DFT results

crystal; symmetry; case; functional; remark; result
trigonal Ge2PoO6; P-31m, trigonal; -; r2SCAN; -; "calculated direct gap Eg^dir 3.49 eV; calculated fundamental gap including spin–orbit effects 1.96 eV"
Ca2LaInTe4; P2/m; -; r2SCAN+rVV10; -; "bulk/shear modulus ratio 1.87; longitudinal speed of sound 3.59 km s⁻¹; shear-wave speed cs 2.01 km s⁻¹; average speed of sound 2.24 km s⁻¹; TD 206 K; minimum lattice contribution to the thermal conductivity 0.40 W/mK"
rhombohedral MgSc2HfS6; R3, rhombohedral; -; r2SCAN; -; "shear modulus 37.9 GPa; elastic modulus 98.8 GPa; Poisson's ratio 0.30; volumetric mass density 3.83 g/cm³; bulk modulus (K) 84.1 GPa; universal elastic anisotropy (AU) 0.04"
monoclinic Hf2TiO6; C2/m, monoclinic; -; r2SCAN+D3(BJ)-ATM; -; "mean electronic dielectric constant ε∞ 4.280; static refractive index n(0) averaged over directions 2.069"
orthorhombic FeF4 (iron tetrafluoride); Cmmm, orthorhombic; uniaxial ε_[100] = +1.5%, ε⊥ = 0; rVV10; not the ground state; magnetic moment per atom 0.0 μ_B/atom
monoclinic In3Ga3AsP5; Pm, monoclinic; -; r2SCAN; -; enthalpy of formation -0.3 eV/atom
hexagonal ScGaO3; P63cm, hexagonal; -; HSE06; -; "a-axis lattice thermal conductivity at 300 K (BTE, HSE06) 11.75 W/mK; lattice thermal conductivity along the b axis at 300 K from the Boltzmann transport equation with HSE06 11.75 W/mK; κL along c at 300 K (HSE06, phonon BTE) 12.09 W/mK; cutoff MFP giving half of the total lattice thermal conductivity at 300 K by the BTE with the HSE06 hybrid functional 52.9 nm; mean lattice contribution to the thermal conductivity at 300 K with all elements monoisotopic (Boltzmann equation, HSE06) 12.08 W/mK; 4-phonon scattering normalised by total scattering for heat-transporting modes at 300 K (phonon Boltzmann equation, HSE06 hybrid DFT) 3.8 %"
Y5ZnTe4; I4/m; -; r2SCAN+rVV10; -; bulk elastic modulus 62 GPa